DFT results

cubic Au7Cu (space group No. 225)
functional: DFT-r2SCAN
mean Bader basin volume V_Bader of Cu: 12.1 Å^3
mean Bader basin volume V_Bader of Au: 17.6 Å^3

CePt2 (space group Fd-3m)
functional: DFT-r2SCAN
mean Bader basin volume V_Bader of Ce: 18.9 Å^3
mean Bader basin volume V_Bader of Pt: 19.8 Å^3

cubic AgCuMgPd (space group No. 216)
functional: DFT-r2SCAN
mean Bader basin volume V_Bader of Mg: 5.4 Å^3
mean Bader basin volume V_Bader of Pd: 21.4 Å^3
mean Bader basin volume V_Bader of Cu: 13.4 Å^3
mean Bader basin volume V_Bader of Ag: 19.9 Å^3

hexagonal CeCs2Ge3O9 (space group No. 176)
functional: DFT-r2SCAN
mean Bader basin volume V_Bader of Cs: 36.4 Å^3
mean Bader basin volume V_Bader of Ce: 15.9 Å^3
mean Bader basin volume V_Bader of Ge: 8.1 Å^3
mean Bader basin volume V_Bader of O: 17.6 Å^3